Simulation summary

| compound | space group | system | theory | result |
|---|---|---|---|---|
| Ga4AsP3 | P-43m | interstitial P | HSE06 hybrid DFT | trap level Et − Ev (+/0) 0.82 eV; trap depth Ec − Et (+/0) 1.12 eV; trap level Et − Ev (0/−) 1.06 eV; trap depth Ec − Et (0/−) 0.89 eV |
| monoclinic NiAsO₄·H₂O | C2/c, monoclinic | - | r2SCAN+U | Bader partial charge averaged over Ni sites 1.56 e; Bader partial charge averaged over H sites 0.65 e; Bader partial charge averaged over As sites 2.84 e; Bader partial charge averaged over O sites -1.14 e |